First-principles data

- Sc3Ni2Ga (space group P4/mmm): PBEsol density of states within about 0.2 eV of the Fermi level 0.665 states/eV per atom, shear modulus (Hill average) 49.19 GPa, Young's modulus (Hill average) 127.8 GPa, elastic constant C11 161.4 GPa, elastic constant C12 81.47 GPa, elastic constant C13 80.23 GPa
- NiAl (nickel monoaluminide) (space group Cmcm, No. 63): AM05 density of states within about 0.2 eV of the Fermi level 0.424 states/eV per atom, mean Fermi velocity 6.052 10⁵ m/s
- Ni2SrP2 (space group I4/mmm, No. 139): r2SCAN density of states within about 0.2 eV of the Fermi level 0.595 states/eV per atom
- Ti4CoGe3 (space group I4/mcm), (101) surface, 4.4 Å film: HISS density of states within about 0.2 eV of the Fermi level 0.291 states/eV per atom
- Fe3GeO4 (space group I-42m), at 3 GPa: r2SCAN (remark: not the ground state) density of states within about 0.2 eV of the Fermi level 0.352 states/eV per atom, spin polarisation near the Fermi level -100 %, largest spin moment on one atom 3.594 μB
- ZrHfN2 (space group Pmmn): LDA (VWN) density of states within about 0.2 eV of the Fermi level 0.307 states/eV per atom
- Mo4W3Ta (space group Pmmm, No. 47), biaxially strained by -1.5% in the (100) plane: r2SCAN density of states within about 0.2 eV of the Fermi level 0.466 states/eV per atom, mean in-plane stress, positive in tension -9.197 GPa
- IrCe (space group P63/mmc, No. 194): HSE06 density of states within about 0.2 eV of the Fermi level 0.785 states/eV per atom, mean Fermi velocity 3.641 10⁵ m/s
- Hf2CBi (space group P63/mmc, No. 194): r²SCAN+SOC density of states within about 0.2 eV of the Fermi level 0.429 states/eV per atom
- LaPdGeP (space group P4/nmm): HSE12s density of states within about 0.2 eV of the Fermi level 0.382 states/eV per atom
- RuNi (space group P4/mmm, No. 123): r2SCAN density of states within about 0.2 eV of the Fermi level 1.190 states/eV per atom, mean Fermi velocity 4.207 10⁵ m/s
- VSi2C3 (space group P3m1, No. 156): MS1 density of states within about 0.2 eV of the Fermi level 0.170 states/eV per atom, spin polarisation near the Fermi level 74.80 %, largest spin moment on one atom 0.948 μB
- IrRu (space group P-6m2, No. 187): LDA density of states within about 0.2 eV of the Fermi level 0.853 states/eV per atom, mean Fermi velocity 5.677 10⁵ m/s
- SnAg2Sb (space group Fm-3m, No. 225): MS-PBEl density of states within about 0.2 eV of the Fermi level 0.326 states/eV per atom, mean Fermi velocity 11.92 10⁵ m/s
- MnInLi2Se4 (space group P2/m, No. 10): PBEsol density of states within about 0.2 eV of the Fermi level 0.243 states/eV per atom, spin polarisation near the Fermi level 76.39 %, largest spin moment on one atom 3.622 μB
- CV2 (space group P-3m1, No. 164), -2.4% uniaxial strain parallel to [0001]: LDA density of states within about 0.2 eV of the Fermi level 0.650 states/eV per atom, mean Fermi velocity 2.195 10⁵ m/s
- cubic perovskite TaSrO3 (space group Pm-3m, No. 221), biaxially strained by +4.5% in the (110) plane: v2-sregTM density of states within about 0.2 eV of the Fermi level 0.250 states/eV per atom
- PtGeTe (space group Pmn21, No. 31): LDA density of states within about 0.2 eV of the Fermi level 0.179 states/eV per atom
- Al3AuSr (space group I4mm, No. 107): LDA density of states within about 0.2 eV of the Fermi level 0.376 states/eV per atom
- Ga5Mn2Ti (space group I4/mmm, No. 139): LDA density of states within about 0.2 eV of the Fermi level 0.433 states/eV per atom, spin polarisation near the Fermi level -6.80 %, largest spin moment on one atom 2.362 μB
- Mn2YGeSi (space group I4mm, No. 107): r2SCAN density of states within about 0.2 eV of the Fermi level 0.513 states/eV per atom, spin polarisation near the Fermi level -36.75 %, largest spin moment on one atom 2.392 μB
- InBi (indium bismuthide) (space group P4/nmm, No. 129), -1% uniaxial strain parallel to [110]: LDA (remark: doubtful: the k-mesh, or the interpolation on it, may be too coarse) density of states within about 0.2 eV of the Fermi level 0.268 states/eV per atom, mean Fermi velocity 5.960 10⁵ m/s
- ordered Ta0.5Nb0.5W3 (space group Cmmm, No. 65): r²SCAN+SOC density of states within about 0.2 eV of the Fermi level 0.352 states/eV per atom
- Ru2W (space group P63/mmc, No. 194): LDA density of states within about 0.2 eV of the Fermi level 0.879 states/eV per atom